r²SCAN with HSE06 band edges run on K2NiF4-type Ba2ZrO4, vacant oxygen site (Va_O), 4e site (0, 0, 0.16) (remark: further charges may be stable) finished: ZPL (h⁺ capture at q = +1) = 2.94 eV, reorganization energy for hole capture by the q = +1 defect = 0.77 eV, mean phonon energy Eph for capture of a hole by the +1 charge state = 45 meV, Huang–Rhys factor S (lower bound, hole capture, q = +1) = 17.2, classical activation energy for non-radiative capture of a hole by the defect with charge +1 = 1.52 eV, free-to-bound emission peak (radiative hole capture, initial q = +1) = 2.17 eV
r²SCAN run on Ti2TaNb (space group Cmcm) (remark: metallic, and in good metals electrons carry most of the heat) finished: Pugh's ductility index (B/G) = 4.25, longitudinal wave velocity = 4.69 km/s, shear wave velocity = 1.99 km/s, Debye velocity = 2.25 km/s, characteristic Debye temperature Θ = 256 K, κ_min = 0.71 W/m·K
r²SCAN run on TiAgZn2 (space group Fm-3m, #225) finished: calculated bandgap energy = 0.00 eV
HSE06 run on CaMn4O6 (space group P2_1, #4) finished: largest absolute integrated magnetization in any Mn atomic sphere = 4.11 Bohr magnetons
r²SCAN run on MgTiO3 perovskite (space group Pnma, #62) finished: elastic stiffness constant C44 = 107 GPa, elastic stiffness constant C55 = 118 GPa, elastic stiffness constant C66 = 108 GPa
HSE06 run on K3CeAc2S6 (space group C2/m) finished: calculated direct band gap = 3.23 eV
r²SCAN run on BaAgPb4 (space group Cmcm, #63) finished: crystallographic density Dx = 9.61 g/cm^3, energy relative to the most stable decomposition products = 35 meV atom⁻¹, atomization energy per atom = 2.98 eV per atom, D(EF) = 0.47 per eV per atom
r²SCAN+U run on Cr2Te4O11 (space group P2_1/c, #14) finished: electric field gradient (EFG) Vzz at chromium nuclei = -1.57 ×10²¹ V/m², asymmetry parameter of the electric field gradient at Cr = 0.35, magnitude of the Cr quadrupole coupling constant = 5.69 MHz, highest nuclear quadrupole resonance frequency of chromium = 2.90 MHz
r²SCAN run on In4NAs3 (space group P3m1, #156), uniaxial strain ∥ [0001]: +3%, transverse dimensions constant finished: DOS within ~0.2 eV of EF = 0.095 states/eV per atom, strain energy Es = 8.897 meV atom⁻¹, applied uniaxial stress (σ > 0 for tension) = 3.677 GPa
PBEsol+D3(BJ) run on cubic perovskite CsHgF3, -3.6% biaxial strain parallel to (111), zero out-of-plane strain finished: strain energy Es = 24.93 meV atom⁻¹, half-trace of the in-plane stress tensor (compression negative) = -6.670 GPa
r²SCAN run on AcScPuO6 (space group P-31c, #163) finished: E above hull = 41 meV atom⁻¹, atomization energy per atom = 6.41 eV per atom, crystallographic density Dx = 7.22 g/cm^3, E_form (SOC) = -3.357 eV per atom
r²SCAN + SOC run on LiBa2Si3 (space group Fddd), electrons (remark: The undoped crystal's own electrons and holes change the coefficient by 10 μV/K or more up to 10¹⁸ per cm³ at 300 K, up to 10²⁰ at 600 K and up to 10²⁰ at 900 K, and the second set's often at heavier doping and lower temperature too. Those values hang on the gap, and on giving electrons and holes the same relaxation time. r2SCAN usually makes a gap too narrow. HSE06 gives these bands a gap of 0.34 eV) finished: largest ratio of power factor to scattering time at 300 K = 13 ×10¹⁰ W/(m K² s), largest ratio of power factor to scattering time at 600 K = 23 ×10¹⁰ W/(m K² s), largest ratio of power factor to scattering time at 900 K = 27 ×10¹⁰ W/(m K² s)